Computed values

## F6 Pt1 Zn1 [R-3], In-for-Zn substitution
r²SCAN with HSE06 band edges results
remark: further charges may be stable
FWHM at 300 K of the luminescence from hole capture by a centre of charge 0: 0.63 eV